Simulation summary

Cl$_8$CsMnPb$_2$ in P$\bar{1}$, triclinic by r²SCAN+U+rVV10 shifted to the HSE06 gap => long-wavelength refractive index 1.94, electronic dielectric constant 3.77, RI at 589 nm 2.04, long-wavelength Δn 0.103, refractive-index anisotropy at 589 nm 0.168, energy at which direct absorption first reaches 1 per micrometre 2.37 eV
K5LiAs2 in P63/mmc by r²SCAN+rVV10 shifted to the HSE06 gap => long-wavelength refractive index 2.45, electronic dielectric constant 5.98, RI at 589 nm 2.85, long-wavelength Δn 0.148, refractive-index anisotropy at 589 nm 0.383, energy at which direct absorption first reaches 1 per micrometre 1.19 eV
SnI2O6F2 in P21 by r²SCAN+rVV10 shifted to the HSE06 gap => long-wavelength refractive index 1.92, electronic dielectric constant 3.67, RI at 589 nm 1.96, long-wavelength Δn 0.185, refractive-index anisotropy at 589 nm 0.209, ν$_d$ 31
LiUO$_2$(AsO$_4$)·4H$_2$O in P4/n, tetragonal by r²SCAN+rVV10 shifted to the HSE06 gap => long-wavelength refractive index 1.61, electronic dielectric constant 2.60, RI at 589 nm 1.63, long-wavelength Δn 0.091, refractive-index anisotropy at 589 nm 0.090, ν$_d$ 53
Ca2CrTaO6 in C2/m by r²SCAN+U shifted to the HSE06 gap => long-wavelength refractive index 2.07, electronic dielectric constant 4.28, RI at 589 nm 2.12, long-wavelength Δn 0.019, refractive-index anisotropy at 589 nm 0.019, ν$_d$ 32
Ba$_4$NiO$_{30}$Ta$_{10}$ in C2, monoclinic by r²SCAN+U shifted to the HSE06 gap => long-wavelength refractive index 2.12, electronic dielectric constant 4.48, RI at 589 nm 2.17, long-wavelength Δn 0.041, refractive-index anisotropy at 589 nm 0.049, ν$_d$ 27
F$_7$Na$_2$Tc in C2/c, monoclinic by r²SCAN shifted to the HSE06 gap => long-wavelength refractive index 1.57, electronic dielectric constant 2.48, RI at 589 nm 1.59, long-wavelength Δn 0.035, refractive-index anisotropy at 589 nm 0.038, ν$_d$ 39
C$_{20}$H$_{18}$N$_8$NiS$_4$ in P$\bar{1}$, triclinic by r²SCAN+rVV10 shifted to the HSE06 gap => long-wavelength refractive index 1.99, electronic dielectric constant 3.98, RI at 589 nm 2.28, long-wavelength Δn 0.509, refractive-index anisotropy at 589 nm 0.849, energy at which direct absorption first reaches 1 per micrometre 2.14 eV
MgO$_6$V$_2$Zr in P1, triclinic by r²SCAN+U shifted to the HSE06 gap => long-wavelength refractive index 2.12, electronic dielectric constant 4.48, RI at 589 nm 2.20, long-wavelength Δn 0.076, refractive-index anisotropy at 589 nm 0.088, ν$_d$ 13
At$_2$Lu$_2$Pb in P$\bar{3}$m1, trigonal by r²SCAN+rVV10 shifted to the HSE06 gap => long-wavelength refractive index 3.35, electronic dielectric constant 11.2, RI at 589 nm 2.43, long-wavelength Δn 0.606, refractive-index anisotropy at 589 nm 1.624, energy at which direct absorption first reaches 1 per micrometre 1.14 eV
C$_{17}$H$_{14}$FIO$_2$S in P$\bar{1}$, triclinic by r²SCAN+rVV10 shifted to the HSE06 gap => long-wavelength refractive index 1.89, electronic dielectric constant 3.57, RI at 589 nm 1.98, long-wavelength Δn 0.516, refractive-index anisotropy at 589 nm 0.653, ν$_d$ 12
C20H18FeO in P21 by r²SCAN+rVV10 shifted to the HSE06 gap => long-wavelength refractive index 1.78, electronic dielectric constant 3.17, RI at 589 nm 1.81, long-wavelength Δn 0.168, refractive-index anisotropy at 589 nm 0.189, ν$_d$ 32